Simulation summary

Crystal  Symmetry  System  Functional  Result
tetragonal ZnCdMg₂O₄  I4̄2m  positive charge carriers (holes)  HSE06 + SOC  maximum power factor per unit relaxation time (PF/τ) at 300 K 15 ×10¹⁰ W/(m K² s); maximum power factor per unit relaxation time (PF/τ) at 600 K 39 ×10¹⁰ W/(m K² s); maximum power factor per unit relaxation time (PF/τ) at 900 K 51 ×10¹⁰ W/(m K² s)
orthorhombic Y₅Sb₄Se  Immm  -  r2SCAN+rVV10  (ρλ)_max (worst transport axis) 40.1 ×10⁻¹⁶ Ω m²